Simulation summary

## RhCu8 (I4/mmm)
DFT-r2SCAN results
min. optical phonon freq. at Γ (imag. as negative): 137.3 cm^-1

## triclinic Ta9S8 (P1, triclinic)
PET-OMat-S (machine-learned potential) results
modulus of rigidity (Hill average): 71.18 GPa
polycrystalline Young's modulus (Hill): 179.7 GPa
polycrystalline Poisson's ratio ν (Hill average): 0.262
longitudinal sound speed in the polycrystalline material: 4.660 km s⁻¹
isotropic aggregate V_S: 2.646 km s⁻¹
Θ_D (elastic): 333.5 K